DFT results

C4H14Cl2NO8Sm (space group P21) by r²SCAN and r²SCAN+rVV10 (remark: signs depend on the cell's orientation) => Pockels coefficient (r12) 0.10 pm/V, Pockels coefficient (r41) 0.05 pm/V
TaMoN2(11-20) slab (space group P-3m1), 4.3 Å thin film by DFT (r2SCAN) => surface energy 2.73 J/m²
NdNpO4 (space group R-3m) by DFT (r2SCAN) (remark: 4f levels left out) => energy above hull 0.0 meV/atom, density 9.14 g/cm³, net moment without 4f moments 2 μB per formula unit
Tl3CrS3 (space group P2_1/m) by hybrid DFT (HSE06) => calculated least direct gap 1.24 eV, calculated band gap with spin-orbit coupling 0.64 eV
MnPd12In3 (space group P4/mmm) by DFT (r2SCAN) => elastic constant (C11) 190 GPa, elastic constant (C12) 144 GPa, elastic constant (C13) 149 GPa, elastic constant (C33) 188 GPa, elastic constant (C44) 74.9 GPa, elastic constant (C66) 68.5 GPa
La2YTaO7 (space group Cmcm) by DFT (r2SCAN) => mean Bader charge (La) 2.15 e, mean Bader charge (Y) 2.28 e, mean Bader charge (Ta) 3.03 e, mean Bader charge (O) -1.37 e
Ba3CaTe2O9 (space group P-3m1) by DFT (r2SCAN) => shear modulus 67.5 GPa, Young's modulus 170 GPa, Poisson ratio 0.26, density 6.14 g/cm³, hydrostatic bulk modulus 116 GPa, universal anisotropy index 0.09
MgV2ZrO6 (space group R3), ↑↓↑↓ spin stacking of (0001) planes by DFT (r2SCAN) (remark: doubtful: the run may have ended in a false, metastable or unconverged electronic or spin state) => density of states within about 0.4 eV of the Fermi level 0.761 states/eV per atom, spin polarisation near the Fermi level -1.16 %, largest spin moment on one atom 1.767 μB, energy relative to the ferromagnetic start 255.0 meV per V atom
Cu2GeTe3 (space group Pm) by r²SCAN+rVV10, from the optical spectrum => plasma energy of the free electrons 3.47 eV
Li2SeO4·H2O (space group P2_1) by DFT (r2SCAN) => hole mass (at 4° from the normal to the bc plane) 16 m_e, hole mass (along b) 27 m_e, hole mass (at 4° from c) 31 m_e
HfIn2 (space group Cmcm) by DFT (r2SCAN) => permittivity at 633 nm (ε1) 5.2, permittivity at 633 nm (ε2) 23
ZrAl8C7 (space group R-3m) by DFT (r2SCAN) => bulk modulus 179 GPa